{"formula": "MnOF", "sg": "P4₁2₁2, No. 92", "xc": "r2SCAN+U", "unit cell volume (12 atoms) [Å³]": 129.2, "volume per atom [Å³]": 10.77}
{"formula": "Be₃Sb₂P₄", "sg": "I4̄m2, No. 119", "xc": "r2SCAN+rVV10", "unit cell volume [Å³]": 681.1, "number of atoms in the cell": 36}
{"formula": "Nb₄Mo₂C₃ (niobium molybdenum carbide)", "sg": "P3m1, No. 156", "xc": "PET-OMat-S (machine-learned potential)", "unit cell volume (9 atoms) [Å³]": 123.2}
{"formula": "TbThAl4", "sg": "P6/mmm", "xc": "r2SCAN", "volume of the unit cell [Å³]": 131.6, "number of formula units Z": 1}